| formula | symmetry | system | theory | result |
|---|---|---|---|---|
| cubic Nb1 Rh2 | Fd3̄m, no. 227 | - | rSCAN | density of states within about 0.2 eV of the Fermi energy 1.403 states/eV per atom |
| orthorhombic Cr1 In2 O8 Te1 | Cmmm, no. 65 | N_O (next to 1 Cr), 1-in-16 replacement | r2SCAN | calculated largest eigenvalue gap in the neighborhood of the Fermi level 0.567 eV; calculated E_LUMO − E_HOMO 0.567 eV |